{"formula": "Ho2O2CN2", "sg": "P-3m1", "xc": "r²SCAN", "mean Bader effective charge QB of Ho [e]": 2.18, "mean Bader effective charge QB of C [e]": 1.76, "mean Bader effective charge QB of O [e]": -1.40, "mean Bader effective charge QB of N [e]": -1.66}
{"formula": "Mo4Ti2Si5", "sg": "Ibam", "xc": "r²SCAN", "mean Bader effective charge QB of Ti [e]": 1.37, "mean Bader effective charge QB of Mo [e]": 0.11, "mean Bader effective charge QB of Si [e]": -0.64}
{"formula": "V2PuPaO8", "sg": "P1", "xc": "r²SCAN+U", "mean Bader effective charge QB of Pa [e]": 3.01, "mean Bader effective charge QB of Pu [e]": 2.54, "mean Bader effective charge QB of V [e]": 2.09, "mean Bader effective charge QB of O [e]": -1.22}
{"formula": "Zn3Ag2Ba2", "sg": "C2/m", "xc": "r²SCAN", "mean Bader effective charge QB of Ba [e]": 1.21, "mean Bader effective charge QB of Ag [e]": -0.72, "mean Bader effective charge QB of Zn [e]": -0.32}
{"formula": "Cu2SrBaO4", "sg": "P4/mmm", "xc": "r²SCAN+U", "mean Bader effective charge QB of Ba [e]": 1.53, "mean Bader effective charge QB of Sr [e]": 1.58, "mean Bader effective charge QB of Cu [e]": 0.99, "mean Bader effective charge QB of O [e]": -1.27}
{"formula": "Ga8Pd2Ir", "sg": "C2/m", "xc": "r²SCAN", "mean Bader effective charge QB of Ir [e]": -1.31, "mean Bader effective charge QB of Pd [e]": -0.65, "mean Bader effective charge QB of Ga [e]": 0.33}
{"formula": "Sc5CS4", "sg": "I4/mmm", "xc": "r²SCAN", "mean Bader effective charge QB of Sc [e]": 1.67, "mean Bader effective charge QB of C [e]": -2.17, "mean Bader effective charge QB of S [e]": -1.55}
{"formula": "Mn2SrSi2", "sg": "I4/mmm", "xc": "r²SCAN", "mean Bader effective charge QB of Sr [e]": 1.35, "mean Bader effective charge QB of Mn [e]": 0.43, "mean Bader effective charge QB of Si [e]": -1.10}
{"formula": "BiTeS", "sg": "C2/m", "xc": "r²SCAN+rVV10", "mean Bader effective charge QB of Bi [e]": 1.18, "mean Bader effective charge QB of Te [e]": -0.30, "mean Bader effective charge QB of S [e]": -0.87}
{"formula": "Zn6Nb2Hf", "sg": "R-3m", "xc": "r²SCAN", "mean Bader effective charge QB of Hf [e]": 1.40, "mean Bader effective charge QB of Nb [e]": 0.82, "mean Bader effective charge QB of Zn [e]": -0.51}
{"formula": "Pt6RhFe2", "sg": "C2/m", "xc": "r²SCAN", "mean Bader effective charge QB of Fe [e]": 0.90, "mean Bader effective charge QB of Rh [e]": 0.24, "mean Bader effective charge QB of Pt [e]": -0.34}
{"formula": "IrSr2Si", "sg": "Amm2", "xc": "r²SCAN", "mean Bader effective charge QB of Sr [e]": 1.31, "mean Bader effective charge QB of Ir [e]": -2.46, "mean Bader effective charge QB of Si [e]": -0.16}
{"formula": "BaNaP3O9", "sg": "P212121", "xc": "r²SCAN", "mean Bader effective charge QB of Na [e]": 0.91, "mean Bader effective charge QB of Ba [e]": 1.72, "mean Bader effective charge QB of P [e]": 3.85, "mean Bader effective charge QB of O [e]": -1.58}
{"formula": "GaCuAgF6", "sg": "C2/c", "xc": "r²SCAN+U", "mean Bader effective charge QB of Ag [e]": 0.85, "mean Bader effective charge QB of Cu [e]": 1.45, "mean Bader effective charge QB of Ga [e]": 2.19, "mean Bader effective charge QB of F [e]": -0.75}
{"formula": "AuAg3F12", "sg": "P-1", "xc": "r²SCAN", "mean Bader effective charge QB of Ag [e]": 1.43, "mean Bader effective charge QB of Au [e]": 2.17, "mean Bader effective charge QB of F [e]": -0.54}
{"formula": "Rh4TmGe2", "sg": "Pnma", "xc": "r²SCAN", "mean Bader effective charge QB of Tm [e]": 1.69, "mean Bader effective charge QB of Rh [e]": -0.57, "mean Bader effective charge QB of Ge [e]": 0.30}
{"formula": "RuMnNbSi", "sg": "F-43m", "xc": "r²SCAN", "mean Bader effective charge QB of Nb [e]": 1.18, "mean Bader effective charge QB of Mn [e]": -0.05, "mean Bader effective charge QB of Ru [e]": -1.04, "mean Bader effective charge QB of Si [e]": -0.09}
{"formula": "Ni2S", "sg": "C2/c", "xc": "r²SCAN", "mean Bader effective charge QB of Ni [e]": 0.34, "mean Bader effective charge QB of S [e]": -0.67}
{"formula": "CuCa3Ge2", "sg": "Pnma", "xc": "r²SCAN", "mean Bader effective charge QB of Ca [e]": 1.36, "mean Bader effective charge QB of Cu [e]": -0.60, "mean Bader effective charge QB of Ge [e]": -1.74}
{"formula": "Na3CeRh2Se6", "sg": "C2/m", "xc": "r²SCAN", "mean Bader effective charge QB of Na [e]": 0.84, "mean Bader effective charge QB of Ce [e]": 1.78, "mean Bader effective charge QB of Rh [e]": 0.39, "mean Bader effective charge QB of Se [e]": -0.85}
{"formula": "15R-zinc sulfide", "xc": "r²SCAN", "mean Bader effective charge QB of Zn [e]": 0.97, "mean Bader effective charge QB of S [e]": -0.97}
{"formula": "Au2FeSc3", "sg": "P4/mmm", "xc": "r²SCAN", "mean Bader effective charge QB of Sc [e]": 1.54, "mean Bader effective charge QB of Fe [e]": -1.39, "mean Bader effective charge QB of Au [e]": -1.61}
{"formula": "La6Mg23Ge", "sg": "Fm-3m", "xc": "r²SCAN", "mean Bader effective charge QB of La [e]": 1.12, "mean Bader effective charge QB of Mg [e]": -0.21, "mean Bader effective charge QB of Ge [e]": -1.92}
{"formula": "CuRh3Y4", "sg": "P4/mmm", "xc": "r²SCAN", "mean Bader effective charge QB of Y [e]": 1.59, "mean Bader effective charge QB of Rh [e]": -1.74, "mean Bader effective charge QB of Cu [e]": -1.14}
{"formula": "NbTiP", "sg": "Pnma", "xc": "r²SCAN", "mean Bader effective charge QB of Ti [e]": 1.24, "mean Bader effective charge QB of Nb [e]": 0.51, "mean Bader effective charge QB of P [e]": -1.75}
{"formula": "Ga6RuSr2", "sg": "P-3m1", "xc": "r²SCAN", "mean Bader effective charge QB of Sr [e]": 1.31, "mean Bader effective charge QB of Ru [e]": -0.91, "mean Bader effective charge QB of Ga [e]": -0.29}
{"formula": "Zn6Au4Y", "sg": "P-6m2", "xc": "r²SCAN", "mean Bader effective charge QB of Y [e]": 1.85, "mean Bader effective charge QB of Au [e]": -1.06, "mean Bader effective charge QB of Zn [e]": 0.40}
{"formula": "In3Au3CuPd2", "sg": "P-62m", "xc": "r²SCAN", "mean Bader effective charge QB of Pd [e]": -0.43, "mean Bader effective charge QB of Cu [e]": 0.22, "mean Bader effective charge QB of Au [e]": -0.53, "mean Bader effective charge QB of In [e]": 0.75}
{"formula": "AuPt3Sr2Sb4", "sg": "P-4m2", "xc": "r²SCAN", "mean Bader effective charge QB of Sr [e]": 1.46, "mean Bader effective charge QB of Pt [e]": -1.10, "mean Bader effective charge QB of Au [e]": -0.66, "mean Bader effective charge QB of Sb [e]": 0.26}
{"formula": "C5H7N3O2", "sg": "P21/c", "xc": "r²SCAN+rVV10", "mean Bader effective charge QB of C [e]": 0.68, "mean Bader effective charge QB of H [e]": 0.09, "mean Bader effective charge QB of O [e]": -1.19, "mean Bader effective charge QB of N [e]": -0.55}
{"formula": "GaHfSc2C", "sg": "P4/mmm", "xc": "r²SCAN", "mean Bader effective charge QB of Sc [e]": 1.52, "mean Bader effective charge QB of Hf [e]": 1.37, "mean Bader effective charge QB of Ga [e]": -2.03, "mean Bader effective charge QB of C [e]": -2.39}
{"formula": "Ta2N", "sg": "P-31m", "xc": "r²SCAN", "mean Bader effective charge QB of Ta [e]": 0.93, "mean Bader effective charge QB of N [e]": -1.86}